Task: estimate the r2SCAN+U result for Ba₆ZnMn₂Cl₆F₁₂ (P3̄).
Answer: absolute value of eQV_zz/h at the zinc nucleus 0.794 MHz, frequency of the uppermost Zn NQR line 0.238 MHz, principal component of the electric field gradient at the manganese site -3.62 ×10²¹ V/m², (Vxx − Vyy)/Vzz at the Mn site 0.00, absolute value of eQV_zz/h at the manganese nucleus 28.9 MHz and frequency of the uppermost Mn NQR line 8.66 MHz

Q: What does r2SCAN+rVV10 give for C₈H₇BF₃K (Pca2₁)?
A: The absolute value of eQV_zz/h at the boron nucleus is 1.79 MHz and the frequency of the uppermost B NQR line is 0.896 MHz.

Q: What does r2SCAN+rVV10 give for AgSbSCl₂ (Cmcm)?
A: The absolute value of eQV_zz/h at the chlorine nucleus is 16.8 MHz and the frequency of the uppermost Cl NQR line is 8.74 MHz.

Q: What does r²SCAN give for ZrNbGe (P4/nmm)?
A: The absolute value of eQV_zz/h at the niobium nucleus is 2.03 MHz, the frequency of the uppermost Nb NQR line is 0.338 MHz, the principal component of the electric field gradient at the germanium site is -2.46 ×10²¹ V/m², the (Vxx − Vyy)/Vzz at the Ge site is 0.00, the absolute value of eQV_zz/h at the germanium nucleus is 11.7 MHz and the frequency of the uppermost Ge NQR line is 1.95 MHz.

Task: estimate the r²SCAN result for Zr₂Rh₅In intermetallic (Pbam).
Answer: absolute value of eQV_zz/h at the indium nucleus 56.9 MHz and frequency of the uppermost In NQR line 9.31 MHz

Task: estimate the r²SCAN result for MgRuGa2 (P21/c).
Answer: absolute value of eQV_zz/h at the ruthenium nucleus 58.8 MHz and frequency of the uppermost Ru NQR line 17.6 MHz

Q: What does r²SCAN give for LaRhPdSbAs (P4/nmm)?
A: The absolute value of eQV_zz/h at the arsenic nucleus is 2.85 MHz and the frequency of the uppermost As NQR line is 1.43 MHz.

Q: What does r²SCAN give for Sr₂PdCu₃Sn₄ intermetallic (P4̄m2)?
A: The absolute value of eQV_zz/h at the palladium nucleus is 31.5 MHz and the frequency of the uppermost Pd NQR line is 9.46 MHz.

Task: estimate the r²SCAN result for Ti₃Ga₂Al intermetallic (C2/c).
Answer: absolute value of eQV_zz/h at the aluminum nucleus 7.62 MHz and frequency of the uppermost Al NQR line 2.27 MHz

Q: What does r²SCAN give for La₈Mg₂In intermetallic (C2/m)?
A: The absolute value of eQV_zz/h at the indium nucleus is 47.4 MHz and the frequency of the uppermost In NQR line is 7.37 MHz.

Q: What does r²SCAN give for the barium copper tin phosphide BaCu₄SnP₂ (P4/mmm)?
A: The absolute value of eQV_zz/h at the copper nucleus is 26.7 MHz, the frequency of the uppermost Cu NQR line is 13.3 MHz, the principal component of the electric field gradient at the tin site is -4.25 ×10²¹ V/m², the (Vxx − Vyy)/Vzz at the Sn site is 0.00, the principal component of the electric field gradient at the phosphorus site is 2.42 ×10²¹ V/m² and the (Vxx − Vyy)/Vzz at the P site is 0.00.

Q: What does r2SCAN+U give for SrCoPuO5 (C2/c)?
A: The absolute value of eQV_zz/h at the cobalt nucleus is 27.4 MHz and the frequency of the uppermost Co NQR line is 5.84 MHz.

Task: estimate the r²SCAN result for the scandium iridium zinc silicide Sc₂Ir₅ZnSi₂ (P4/mbm).
Answer: absolute value of eQV_zz/h at the zinc nucleus 2.37 MHz, frequency of the uppermost Zn NQR line 0.710 MHz and principal component of the electric field gradient at the silicon site -1.72 ×10²¹ V/m²

Q: What does r²SCAN give for LaTaO₄ (lanthanum tantalate) (P2₁/c)?
A: The absolute value of eQV_zz/h at the tantalum nucleus is 2666 MHz and the frequency of the uppermost Ta NQR line is 570 MHz.

Q: What does r2SCAN+rVV10 give for the sodium technetium bromide NaTcBr₅ (C2/c)?
A: The absolute value of eQV_zz/h at the technetium nucleus is 28.8 MHz and the frequency of the uppermost Tc NQR line is 4.71 MHz.

Q: What does r²SCAN give for Mg₆In₂Al intermetallic (C2/c)?
A: The absolute value of eQV_zz/h at the aluminum nucleus is 2.38 MHz and the frequency of the uppermost Al NQR line is 0.693 MHz.

Q: What does r²SCAN give for LaLuO₃ (lanthanum lutetium oxide) (Pnma)?
A: The absolute value of eQV_zz/h at the lutetium nucleus is 514 MHz and the frequency of the uppermost Lu NQR line is 105 MHz.

Task: estimate the r²SCAN result for Nb2V3Ru (R-3m).
Answer: absolute value of eQV_zz/h at the vanadium nucleus 1.66 MHz, frequency of the uppermost V NQR line 0.354 MHz, principal component of the electric field gradient at the ruthenium site 1.65 ×10²¹ V/m², (Vxx − Vyy)/Vzz at the Ru site 0.00, absolute value of eQV_zz/h at the ruthenium nucleus 18.3 MHz and frequency of the uppermost Ru NQR line 5.50 MHz

Task: estimate the r²SCAN result for Ti₃Ni₂RhGa₃ intermetallic (P6̄2m).
Answer: absolute value of eQV_zz/h at the gallium nucleus 28.9 MHz and frequency of the uppermost Ga NQR line 14.6 MHz

Task: estimate the r²SCAN result for CuAu₃Al intermetallic (C2/m).
Answer: absolute value of eQV_zz/h at the aluminum nucleus 7.53 MHz and frequency of the uppermost Al NQR line 2.22 MHz

Task: estimate the r²SCAN result for the barium calcium technetium nitride Ba₃CaTc₂N₆ (P3̄m1).
Answer: absolute value of eQV_zz/h at the technetium nucleus 52.8 MHz, frequency of the uppermost Tc NQR line 8.80 MHz, principal component of the electric field gradient at the nitrogen site 5.83 ×10²¹ V/m², (Vxx − Vyy)/Vzz at the N site 0.31, absolute value of eQV_zz/h at the nitrogen nucleus 2.88 MHz and frequency of the uppermost N NQR line 2.38 MHz

Task: estimate the r2SCAN+U result for the rubidium potassium neptunium bromide RbKNpBr₆ (P3̄1c).
Answer: absolute value of eQV_zz/h at the potassium nucleus 1.04 MHz, frequency of the uppermost K NQR line 0.522 MHz, principal component of the electric field gradient at the bromine site 12.1 ×10²¹ V/m², (Vxx − Vyy)/Vzz at the Br site 0.30, absolute value of eQV_zz/h at the bromine nucleus 90.2 MHz and frequency of the uppermost Br NQR line 45.8 MHz

Q: What does r²SCAN give for Li₂Ba₂TeO₆ (R3̄m)?
A: The absolute value of eQV_zz/h at the oxygen nucleus is 6.19 MHz and the frequency of the uppermost O NQR line is 1.86 MHz.

Task: estimate the r²SCAN result for MgCoSn₃ intermetallic (C2/m).
Answer: absolute value of eQV_zz/h at the cobalt nucleus 19.1 MHz and frequency of the uppermost Co NQR line 4.04 MHz

Task: estimate the r2SCAN+rVV10 result for the potassium magnesium protactinium telluride KMgPaTe₃ (P2₁/m).
Answer: absolute value of eQV_zz/h at the potassium nucleus 0.722 MHz and frequency of the uppermost K NQR line 0.372 MHz

Q: What does r²SCAN give for TiTaNb₂Mo intermetallic (P2₁/m)?
A: The absolute value of eQV_zz/h at the tantalum nucleus is 241 MHz, the frequency of the uppermost Ta NQR line is 51.5 MHz, the principal component of the electric field gradient at the molybdenum site is 1.46 ×10²¹ V/m², the (Vxx − Vyy)/Vzz at the Mo site is 0.23, the absolute value of eQV_zz/h at the molybdenum nucleus is 0.778 MHz and the frequency of the uppermost Mo NQR line is 0.231 MHz.

Q: What does r²SCAN give for the barium strontium palladium phosphide BaSrPd₂P₂ (P3̄m1)?
A: The absolute value of eQV_zz/h at the strontium nucleus is 21.9 MHz, the frequency of the uppermost Sr NQR line is 3.65 MHz, the principal component of the electric field gradient at the phosphorus site is -5.54 ×10²¹ V/m² and the (Vxx − Vyy)/Vzz at the P site is 0.00.

Q: What does r²SCAN give for SrMg₂Cd₄ intermetallic (I4/mmm)?
A: The absolute value of eQV_zz/h at the magnesium nucleus is 1.59 MHz, the frequency of the uppermost Mg NQR line is 0.478 MHz, the principal component of the electric field gradient at the cadmium site is -2.64 ×10²¹ V/m² and the (Vxx − Vyy)/Vzz at the Cd site is 0.75.

Task: estimate the r²SCAN result for the lithium strontium zirconium sulfide Li₂Sr₂ZrS₅ (C2/m).
Answer: absolute value of eQV_zz/h at the strontium nucleus 33.3 MHz, frequency of the uppermost Sr NQR line 5.53 MHz, principal component of the electric field gradient at the zirconium site -10.8 ×10²¹ V/m², (Vxx − Vyy)/Vzz at the Zr site 0.19, absolute value of eQV_zz/h at the zirconium nucleus 46.1 MHz and frequency of the uppermost Zr NQR line 13.7 MHz

Q: What does r²SCAN give for Zr₂TiRh₅ intermetallic (Pbam)?
A: The absolute value of eQV_zz/h at the titanium nucleus is 16.0 MHz and the frequency of the uppermost Ti NQR line is 3.31 MHz.

Q: What does r2SCAN+rVV10 give for CsKWSe4 (P21/m)?
A: The absolute value of eQV_zz/h at the potassium nucleus is 1.76 MHz, the frequency of the uppermost K NQR line is 0.941 MHz, the principal component of the electric field gradient at the tungsten site is 2.67 ×10²¹ V/m² and the (Vxx − Vyy)/Vzz at the W site is 0.91.

Q: What does r²SCAN give for Nb4NiB (P4/mcc)?
A: The absolute value of eQV_zz/h at the nickel nucleus is 0.515 MHz, the frequency of the uppermost Ni NQR line is 0.258 MHz, the principal component of the electric field gradient at the boron site is 1.23 ×10²¹ V/m², the (Vxx − Vyy)/Vzz at the B site is 0.00, the absolute value of eQV_zz/h at the boron nucleus is 1.20 MHz and the frequency of the uppermost B NQR line is 0.602 MHz.